First-principles data

At the PBEsol+DMFT level, ReMo2Se4Te2 (space group P3m1) shows an electronic heat capacity coefficient γ of 11.475 mJ/(mol K²).
According to PBEsol+DMFT, BeFe2Si (space group Fm-3m) (on the lattice of CoFe2Si) has an electronic heat capacity coefficient γ of 19.196 mJ/(mol K²).